Computed values

At the r2SCAN level, barium indium oxide (Ba6In2O) [P21/c, monoclinic] shows a field gradient Vzz (In) of -2.77 ×10²¹ V/m², a field gradient's asymmetry (In) of 0.59, a quadrupole coupling size (In) of 51.7 MHz, a highest NQR line (In) of 8.37 MHz, a field gradient Vzz (O) of -0.22 ×10²¹ V/m² and a field gradient's asymmetry (O) of 0.91.

According to r2SCAN+rVV10, C5H5AgO4 [C2/c, monoclinic] has a field gradient Vzz (Ag) of -11.2 ×10²¹ V/m² and a field gradient's asymmetry (Ag) of 1.

At the r2SCAN level, Y8Ge5Se [I-4, tetragonal] shows a field gradient Vzz (Se) of 6.83 ×10²¹ V/m² and a field gradient's asymmetry (Se) of 0.00.

According to r2SCAN, YRhSn3 [I4mm] has a field gradient Vzz (Y) of -0.07 ×10²¹ V/m², a field gradient's asymmetry (Y) of 0.00, a field gradient Vzz (Rh) of -2.92 ×10²¹ V/m² and a field gradient's asymmetry (Rh) of 0.00.

According to r2SCAN, titanium platinum arsenide (TiPt5As) [P4/mmm, tetragonal] has a field gradient Vzz (Ti) of 0.13 ×10²¹ V/m², a field gradient's asymmetry (Ti) of 0.00, a quadrupole coupling size (Ti) of 0.794 MHz, a highest NQR line (Ti) of 0.170 MHz, a field gradient Vzz (As) of 2.01 ×10²¹ V/m² and a field gradient's asymmetry (As) of 0.00.

According to r2SCAN+rVV10, Fr2NaYbI6 [Fm-3m] has a field gradient Vzz (Fr) of -0.30 ×10²¹ V/m², a field gradient's asymmetry (Fr) of 0.00, a field gradient Vzz (Na) of 0.02 ×10²¹ V/m², a field gradient Vzz (I) of 14.7 ×10²¹ V/m², a field gradient's asymmetry (I) of 0.24 and a quadrupole coupling size (I) of 245 MHz.

At the r2SCAN+U level, MgMnF4 [C2/c] shows a field gradient Vzz (Mg) of -0.98 ×10²¹ V/m², a field gradient's asymmetry (Mg) of 0.45, a quadrupole coupling size (Mg) of 4.73 MHz, a highest NQR line (Mg) of 1.37 MHz, a field gradient Vzz (Mn) of -3.11 ×10²¹ V/m² and a field gradient's asymmetry (Mn) of 0.29.

According to r2SCAN, BaMg4Ge2Si [P4/mmm, tetragonal] has a field gradient Vzz (Ba) of 7.11 ×10²¹ V/m², a field gradient's asymmetry (Ba) of 0.00, a quadrupole coupling size (Ba) of 40.6 MHz, a highest NQR line (Ba) of 20.3 MHz, a field gradient Vzz (Mg) of 0.18 ×10²¹ V/m² and a field gradient's asymmetry (Mg) of 0.50.

According to r2SCAN, barium yttrium bismuth oxide (Ba3YBi2O9) [P-3m1, trigonal] has a field gradient Vzz (Y) of -1.77 ×10²¹ V/m², a field gradient's asymmetry (Y) of 0.00, a field gradient Vzz (Bi) of -4.82 ×10²¹ V/m², a field gradient's asymmetry (Bi) of 0.00, a quadrupole coupling size (Bi) of 49.2 MHz and a highest NQR line (Bi) of 8.20 MHz.

According to r2SCAN, strontium thorium plutonium nitride (Sr4Th3PuN8) [R-3m, rhombohedral] has a field gradient Vzz (Th) of 39.9 ×10²¹ V/m², a field gradient's asymmetry (Th) of 0.17, a quadrupole coupling size (Th) of 3003 MHz and a highest NQR line (Th) of 896 MHz.

At the r2SCAN level, calcium ruthenium nitride (Ca6RuN5) [Cmcm, orthorhombic] shows a field gradient Vzz (Ru) of 10.5 ×10²¹ V/m², a field gradient's asymmetry (Ru) of 0.47, a quadrupole coupling size (Ru) of 117 MHz and a highest NQR line (Ru) of 33.6 MHz.

According to r2SCAN, the Ta-Pd-Al compound Ta2PdAl3 [P63/mmc, hexagonal] has a field gradient Vzz (Ta) of -8.17 ×10²¹ V/m², a field gradient's asymmetry (Ta) of 0.00, a quadrupole coupling size (Ta) of 626 MHz, a highest NQR line (Ta) of 134 MHz, a field gradient Vzz (Pd) of 5.95 ×10²¹ V/m² and a field gradient's asymmetry (Pd) of 0.00.

According to r2SCAN+rVV10, TlAg2ICl6 [P1, triclinic] has a field gradient Vzz (Tl) of -21.9 ×10²¹ V/m², a field gradient's asymmetry (Tl) of 0.99, a field gradient Vzz (I) of 171 ×10²¹ V/m², a field gradient's asymmetry (I) of 0.13, a quadrupole coupling size (I) of 2851 MHz and a highest NQR line (I) of 852 MHz.

At the r2SCAN level, Y4CTe2S [P2/m, monoclinic] shows a field gradient Vzz (C) of -0.24 ×10²¹ V/m², a field gradient's asymmetry (C) of 0.15, a field gradient Vzz (S) of -1.11 ×10²¹ V/m², a field gradient's asymmetry (S) of 0.64, a quadrupole coupling size (S) of 1.86 MHz and a highest NQR line (S) of 0.994 MHz.

At the r2SCAN level, Pd2In [C2/m] shows a field gradient Vzz (In) of 5.62 ×10²¹ V/m², a field gradient's asymmetry (In) of 0.42, a quadrupole coupling size (In) of 105 MHz and a highest NQR line (In) of 17.3 MHz.

At the r2SCAN level, titanium vanadium hydride (Ti4VH10) [I4/m, tetragonal] shows a field gradient Vzz (Ti) of -0.57 ×10²¹ V/m², a field gradient's asymmetry (Ti) of 0.86, a quadrupole coupling size (Ti) of 3.38 MHz, a highest NQR line (Ti) of 0.665 MHz, a field gradient Vzz (V) of 0.84 ×10²¹ V/m² and a field gradient's asymmetry (V) of 0.00.